Formula	Symmetry	Functional	Remark	Result
ZrTaC	P2/m	HSEsol	-	unit cell volume (Z = 2) 90.76 Å³; volume per atom 15.13 Å³
aluminum diboride	P6/mmm	DFT-LDA	-	cell volume 24.88 Å³; number of formula units Z 1; volume per atom 8.294 Å³
La2CoGe2	C2/m	PET-OMat-S (machine-learned potential)	-	volume of the conventional unit cell 467.7 Å³; number of formula units Z 4
CdHg3Se2S2	Cmm2	PET-MAD-S 1.6 (machine-learned potential)	-	unit cell volume 443.4 Å³; number of formula units Z 2
SiSn	F-43m	HSE	-	unit cell volume (8 atoms) 216.5 Å³
Mo2W3Al	Cm	OFR2	-	unit cell volume (12 atoms) 185.5 Å³
CuGaGeP3	P1	r2SCAN+rVV10	-	unit cell volume (Z = 8) 891.8 Å³
2H-silver	-	EAM (force field)	-	conventional cell volume (2 atoms) 34.43 Å³
KMo2O4	Fd-3m	GGA-PBEsol	not the ground state	cell volume 777.9 Å³; number of atoms in the cell 56
calcium carbide-II	-	PET-OMat-S (machine-learned potential)	-	unit cell volume 194.8 Å³; number of atoms in the cell 12
LiCuO	I4/mmm	r2SCAN+U	-	conventional cell volume (24 atoms) 270.5 Å³
Fe6ZnSn	P2/m	MACE-MPA-0 (machine-learned potential)	-	unit cell volume (8 atoms) 107.9 Å³